First-principles data

MnCaF6 (R-3m, #166) by HSE -> total magnetic moment per atom 0.38 μB/atom